DFT results

BaSrPdZn (space group R3m); r²SCAN+rVV10; per-atom electron population of the occupied Ba(5p) states: 6.0; occupied Ba 5p band center relative to the Fermi level: -14.36 eV; per-atom electron population of the occupied Pd(4d) states: 9.7; occupied Pd 4d band center relative to the Fermi level: -3.11 eV; per-atom electron population of the occupied Zn(3d) states: 10; occupied Zn 3d band center relative to the Fermi level: -7.52 eV